Cd$_{4}$ZnSeTe$_{4}$ (Cm) by PBEsol => conventional cell volume 630.2 Å³, number of formula units Z 2
NaAgNpBr$_{6}$ (P-31c) by r²SCAN+U => conventional cell volume 564.8 Å³, number of formula units Z 2
In2Ag2SeSTe2 (P1, #1) by HSE06 => conventional cell volume (8 atoms) 240.9 Å³
CaCrOS (Cmc2$_{1}$) by PBEsol => conventional cell volume (Z = 4) 261.2 Å³
TaCo2B2 (Fmmm) by PET-OMat-S (machine-learned potential) => conventional cell volume (20 atoms) 192.9 Å³
Cs$_{2}$NaAgF$_{6}$ (Fm-3m) by r²SCAN => conventional cell volume 692.0 Å³, number of atoms in the cell 40, volume per atom 17.30 Å³
MnWSiS$_{6}$ (Pc) by r²SCAN+rVV10 => conventional cell volume (Z = 4) 783.0 Å³, volume per atom 21.75 Å³
PtAuSe$_{2}$ (P2/m) by MACE-MPA-0 (machine-learned potential) => conventional cell volume 186.7 Å³, number of atoms in the cell 8
Ge$_{7}$Si (R3m) by r²SCAN => conventional cell volume (hexagonal axes, 24 atoms) 538.5 Å³
Ta2TiVSi4 (Pmm2) by PET-OMAD-S (machine-learned potential) => conventional cell volume (8 atoms) 117.3 Å³, volume per atom 14.66 Å³
LaZnAl (C2/m) by r²SCAN => conventional cell volume (12 atoms) 277.0 Å³, volume per atom 23.08 Å³
AgCu5S4 (Pmmn) by r²SCAN => conventional cell volume 350.8 Å³, number of formula units Z 2
SrPbHf2O6 (P42/mcm) by MACE-MPA-0 (machine-learned potential) => conventional cell volume (20 atoms) 281.5 Å³, volume per atom 14.07 Å³
HfB2 (Cmmm) by PBEsol => conventional cell volume 58.64 Å³, number of atoms in the cell 6
TiO2 (C2221) by r²SCAN => conventional cell volume 581.2 Å³, number of atoms in the cell 24
MoCo$_{3}$ (Pmmn) by r²SCAN => conventional cell volume (Z = 2) 91.10 Å³
FeV2O4 (Fd-3m) by r²SCAN => conventional cell volume 588.0 Å³, number of formula units Z 8, volume per atom 10.50 Å³
CuAlGeS$_{4}$ (I-4) by r²SCAN+rVV10 => conventional cell volume (Z = 2) 280.4 Å³, volume per atom 20.03 Å³
gallium antimonide (GaSb) by rev-vdW-DF2 => conventional cell volume 235.2 Å³, number of atoms in the cell 8
SrLa3MgIn3 (R3m) by r²SCAN => conventional cell volume (hexagonal axes, Z = 3) 764.4 Å³
Sc$_{8}$AlInN$_{10}$ (P-1) by MACE-MPA-0 (machine-learned potential) => conventional cell volume 226.3 Å³, number of atoms in the cell 20
Hf5W4 (I4/mmm) by PBEsol => conventional cell volume (18 atoms) 332.5 Å³
EuScO3 (R3c) by r²SCAN => conventional cell volume (hexagonal axes, Z = 6) 392.4 Å³
Rb2LiCuSeS (Pmm2) by rev-vdW-DF2 => conventional cell volume (6 atoms) 142.1 Å³
SrCaZr$_{2}$O$_{6}$ (Imm2) by PBEsol => conventional cell volume 265.6 Å³, number of formula units Z 2, volume per atom 13.28 Å³
Be$_{2}$GaAl$_{5}$Si$_{2}$N$_{10}$ (P2$_{1}$) by r²SCAN => conventional cell volume (40 atoms) 387.2 Å³, volume per atom 9.680 Å³
Mg$_{5}$Au$_{4}$Bi (P4/mmm) by r²SCAN => conventional cell volume 193.4 Å³, number of atoms in the cell 10
FeCo$_{3}$ (Pm-3m) by LDA (remark: doubtful) => conventional cell volume (Z = 1) 40.08 Å³, volume per atom 10.02 Å³
LuCuO2 (P63/mmc) by r²SCAN+D3(BJ)-ATM => conventional cell volume 114.9 Å³, number of formula units Z 2
Ni$_{6}$Zn$_{3}$In (P2$_{1}$/m) by PBEsol => conventional cell volume 238.0 Å³, number of formula units Z 2
antiferrodistortive strontium titanate by r²SCAN => conventional cell volume 238.4 Å³, number of atoms in the cell 20, volume per atom 11.92 Å³
YZrGe (P4/nmm) by WC => conventional cell volume 134.3 Å³, number of atoms in the cell 6